| formula | symmetry | case | method | result |
|---|---|---|---|---|
| spinel Lu2MnSe4 | - | T = 600 K | r²SCAN+rVV10 | phonon frequency at which cumulative κ_lat reaches 50% of the total 29 1/cm; phonon frequency at which cumulative κ_lat reaches 90% of the total 72 1/cm |
| ScPdCu | Cmcm | - | DFT-r2SCAN | Cu–Cu nearest-neighbor distance 2.56 Å; nearest-neighbour Pd–Cu distance 2.63 Å; nearest-neighbour Sc–Pd distance 2.74 Å |